First-principles data

MgPdGa5 in P4/mmm
functional: r²SCAN
ε′(633 nm): -24
ε″(633 nm): 25

amorphous (Ta2O5)0.504(GeO2)0.361(BaO)0.135
functional: r2SCAN+rVV10
remark: a learned potential made the glass
density ρ: 6.708 g cm⁻³
Young's modulus: 81.425 GPa
average cation coordination number: 5.639
bond length averaged over all bonds: 2.068 Å
formation energy: -2.790 eV/atom

CaLaY2Te4 in P2/m
functional: r2SCAN+rVV10
ρ × λ (worst axis): 21.9 ×10⁻¹⁶ Ω m²

amorphous (ZrO2)0.734(Ta2O5)0.266
functional: r²SCAN
remark: a learned potential made the glass
static dielectric constant: 21.118